We ran PET-MAD, harmonic, on a structure that the potential relaxed and DFT didn't on Hf7Si (space group Fmmm) and found that its frequency of the softest zone-centre optic mode with a machine-learning interatomic potential (negative when imaginary) is 16 cm⁻¹, its highest zone-centre mode wavenumber from an ML force field neglecting LO/TO splitting is 381 cm⁻¹, its lowest phonon frequency at cell-doubling wavevectors from a machine-learning potential (negative if imaginary) is 8 cm⁻¹, its wavenumber of the largest imaginary mode from a machine-learned force field (written as negative, 0 if absent) is 0 cm⁻¹, its highest phonon frequency from a machine-learned interatomic potential is 381 cm⁻¹ and its first moment of the normalised phonon DOS from a machine-learned potential is 134 cm⁻¹.